DFT results

r²SCAN+U run on orthorhombic GaBiBa2O5 (No. 57) finished: crystal density = 7.21 g/cm3